Computed values

Sr$_3$NiIn$_3$ intermetallic (C2/m) / DFT (r2SCAN) / states at the Fermi level 0.58 per eV per atom
BaNiAl$_4$ intermetallic (Pmma) / DFT (r2SCAN) / states at the Fermi level 0.30 per eV per atom
SrAg$_2$CrF$_8$ (strontium silver chromium fluoride) (P2/m) / r2SCAN+U / states at the Fermi level 0.089 per eV per atom
Na$_3$CeV$_2$Se$_6$ (sodium cerium vanadium selenide) (C2/m) / DFT (r2SCAN) / states at the Fermi level 0.44 per eV per atom
SrMgGe$_2$ (strontium magnesium germanide) (Pnma) / DFT (r2SCAN) / states at the Fermi level 0.26 per eV per atom
La6MgZn2 (Immm) / DFT (r2SCAN) / states at the Fermi level 1.28 per eV per atom
Ag2AsTeS4 (P1) / r2SCAN+rVV10 / states at the Fermi level 0.24 per eV per atom
La$_8$YIn$_2$ intermetallic (Immm) / DFT (r2SCAN) / states at the Fermi level 1.12 per eV per atom
Ag3ZnGa (C2/m) / DFT (r2SCAN) / states at the Fermi level 0.28 per eV per atom
Zn$_5$Ga intermetallic (Cmmm) / DFT (r2SCAN) / states at the Fermi level 0.30 per eV per atom
SrAcPd2 (Amm2) / DFT (r2SCAN) / states at the Fermi level 0.52 per eV per atom
Sc4Se5S (C2/m) / DFT (r2SCAN) / states at the Fermi level 0.038 per eV per atom
YCoIn$_5$ intermetallic (P4/mmm) / DFT (r2SCAN) / states at the Fermi level 0.32 per eV per atom
RhAu2Sn4 (C2/m) / DFT (r2SCAN) / states at the Fermi level 0.36 per eV per atom
Fe$_5$IrAl$_6$ intermetallic (Cmmm) / DFT (r2SCAN) / states at the Fermi level 0.28 per eV per atom
NaAg$_2$PtBr$_8$ (sodium silver platinum bromide) (P2/m) / r2SCAN+rVV10 / states at the Fermi level 0.37 per eV per atom
AgRh$_2$S$_4$ (silver rhodium sulfide) (Fd$\bar{3}$m) / DFT (r2SCAN) / states at the Fermi level 0.87 per eV per atom
YMn10Fe2 (C2221) / DFT (r2SCAN) / states at the Fermi level 0.57 per eV per atom
Ca2RhN2 (C2/m) / DFT (r2SCAN) / states at the Fermi level 0.17 per eV per atom
FeRh2Pt9 (P4/mmm) / DFT (r2SCAN) / states at the Fermi level 1.25 per eV per atom
LaPtBi2 (P4/nmm) / r2SCAN+rVV10 / states at the Fermi level 0.71 per eV per atom
CaPtAl$_2$Si (calcium platinum aluminum silicide) (I4mm) / DFT (r2SCAN) / states at the Fermi level 0.26 per eV per atom
MgAg4Al2 (R-3m) / DFT (r2SCAN) / states at the Fermi level 0.26 per eV per atom
Fe$_2$Ni$_9$Sb (iron nickel antimonide) (P4/mmm) / DFT (r2SCAN) / states at the Fermi level 0.55 per eV per atom